Calculated properties

PBE gives WC-type tungsten mononitride a cell volume of 20.47 Å³ and a number of formula units Z of 1.

r²SCAN+rVV10 gives cesium hydride [Fd-3m, no. 227] a cell volume of 489.0 Å³ and a number of atoms in the cell of 16.

r²SCAN gives ZnBi2SnO6 [R3] a cell volume (hexagonal axes) of 405.1 Å³ and a number of formula units Z of 3.

LAK predicts that zinc-blende SnC [F-43m] has a cell volume of 132.7 Å³ and a number of formula units Z of 4.

r²SCAN+rVV10 predicts that Zr2P3Se [P4mm, no. 99] has a cell volume (6 atoms) of 105.2 Å³.

revTPSS gives MgGa5 intermetallic [P-6m2, no. 187] a cell volume (6 atoms) of 108.5 Å³.

r²SCAN-L gives the yttrium aluminum nitride YAlN2 [P2/m, no. 10] a cell volume (12 atoms) of 139.5 Å³.

PBEsol gives the cobalt nickel silicide CoNi2Si6 [C2/m, no. 12] (remark: doubtful: it relaxed to a cell whose proportions differ from the given one's by over 8%) a cell volume of 229.5 Å³, a number of formula units Z of 2 and a volume per atom of 12.75 Å³.

PBE gives MgZrO3 [R3c] a cell volume (hexagonal axes, 30 atoms) of 352.8 Å³.

HSE06 predicts that the sodium lithium aluminum oxide NaLiAl2O4 [R-3m, no. 166] has a cell volume (hexagonal axes) of 208.3 Å³ and a number of formula units Z of 3.

PBE predicts that the cesium rubidium manganese chloride Cs2RbMnCl5 [I4/mcm, no. 140] has a cell volume (Z = 4) of 1305 Å³ and a volume per atom of 36.26 Å³.

PET-OMAD-S (machine-learned potential) predicts that MgYAgAu intermetallic [I4/mmm, no. 139] has a cell volume of 321.3 Å³ and a number of atoms in the cell of 16.

MACE-MPA-0+D3(BJ) (machine-learned potential) gives KTaO3 [R-3] a cell volume (hexagonal axes) of 461.8 Å³, a number of formula units Z of 6 and a volume per atom of 15.39 Å³.

vdW-DF2 predicts that strontium thioaluminate [Cccm, no. 66] has a cell volume of 705.2 Å³ and a number of atoms in the cell of 28.

r²SCAN predicts that Y2PtGa intermetallic [P21/m, no. 11] has a cell volume of 183.4 Å³ and a number of atoms in the cell of 8.

MACE-MPA-0 (machine-learned potential) predicts that corundum-type vanadium trioxide has a cell volume (hexagonal axes) of 319.6 Å³, a number of formula units Z of 6 and a volume per atom of 10.65 Å³.